{"formula": "lithium iron chloride (LiFeCl3)", "sg": "Amm2, #38", "case": "transition: Curie", "xc": "r2SCAN linear response, mean field", "mean-field TC from linear-response exchange parameters [K]": 117}
{"formula": "YFe2Co3", "sg": "P6/mmm", "case": "transition: Curie", "xc": "LDA linear response, mean field", "mean-field TC from linear-response exchange parameters [K]": 1600}